CaRuO4 (I41/a) / r2SCAN0 / net spin moment: 0.00 Bohr magnetons per atom
Cu3TiS4 (P-43m) / r²SCAN / net spin moment: 0.09 Bohr magnetons per atom
Mg2RhIr5B2 (P4/mbm) / r²SCAN / net spin moment: 0.00 Bohr magnetons per atom
Co2Pd3Ni (P3m1), (11-20) facet, 6.6 Å thick / PBEsol / net spin moment: 0.88 Bohr magnetons per atom
CuIn2AsTe2 (I-4m2) / HSE06 / net spin moment: 0.00 Bohr magnetons per atom
Zr2TiAl (Fm-3m), (110) facet, 9.5 Å thick / HSE06 / net spin moment: 0.83 Bohr magnetons per atom
LiMnO(AsO4) (P-1) / r2SCAN+U / net spin moment: 0.00 Bohr magnetons per atom
Ni4Au2Ag3 (C2/m) / r²SCAN / net spin moment: 0.23 Bohr magnetons per atom
SrEuN4 (C2) / r²SCAN / net spin moment: 0.00 Bohr magnetons per atom
Lu2Th(CN2)5 (Pmmm) / r²SCAN / net spin moment: 0.00 Bohr magnetons per atom
EuAgBi (P6_3mc) / mBEEF / net spin moment: 2.33 Bohr magnetons per atom
ErFeO3 orthoferrite / PBE+U (remark: in its own antiferromagnetic order; 4f moments left out) / net spin moment: 0.00 Bohr magnetons per atom
Cs2NiRhS4 (P2/c), -1% axial strain in the [010] direction / HSE12 / net spin moment: 0.12 Bohr magnetons per atom
In2PbSe (I-42d) / r2SCAN+rVV10 / net spin moment: 0.00 Bohr magnetons per atom
beta-In2S3 / r²SCAN / net spin moment: 0.00 Bohr magnetons per atom
LaFeO3 (Imma), ε_biax = -1.6% in the (001) plane / r²SCAN / net spin moment: 0.96 Bohr magnetons per atom [measured: unstrained LaFeO3 (orthorhombic perovskite, Pnma): saturation moment per atom 0.0088 μB (single crystal, in a saturating field, weak ferromagnetic moment of canted antiferromagnet)]
Ag(PF6)2 (P-1) / r2SCAN+rVV10 / net spin moment: 0.07 Bohr magnetons per atom
CaV2O4 (P2_1/c) / r2SCAN+U / net spin moment: 0.00 Bohr magnetons per atom
SrMn2As2 (I4/mmm) / r²SCAN / net spin moment: 0.00 Bohr magnetons per atom
Ba3Ca2Si2N6 (C2/c) / r2SCAN+rVV10 / net spin moment: 0.00 Bohr magnetons per atom
InCrO2 (R-3m), +1% biaxial strain in the (11-20) plane / r²SCAN / net spin moment: 0.75 Bohr magnetons per atom
Fe13Ti7O30 (P1) / r2SCAN+U / net spin moment: 0.08 Bohr magnetons per atom
NiWO4 (P2/c) / PBE (remark: in its own antiferromagnetic order) / net spin moment: 0.00 Bohr magnetons per atom
MnRh2Al3 (P4/mmm) / r²SCAN / net spin moment: 0.44 Bohr magnetons per atom
CsCl-type ThTe / r2SCAN+rVV10 / net spin moment: 0.00 Bohr magnetons per atom
BaAg2In (R-3m) / r²SCAN / net spin moment: 0.07 Bohr magnetons per atom
Rb2TcBrCl5 (I4mm) / r2SCAN+rVV10 / net spin moment: 0.00 Bohr magnetons per atom
Sr3IrO6 (P21/c) / r²SCAN / net spin moment: 0.00 Bohr magnetons per atom
ScNbH4 (P4/mmm) / r²SCAN / net spin moment: 0.00 Bohr magnetons per atom
Fe2Rh5Pt (I4/mmm) / r²SCAN / net spin moment: 1.04 Bohr magnetons per atom
Y2Cr4Ga3C3 (C2/c) / r²SCAN / net spin moment: 0.00 Bohr magnetons per atom
CeCr2Al20 (Fd-3m) / r²SCAN / net spin moment: 0.13 Bohr magnetons per atom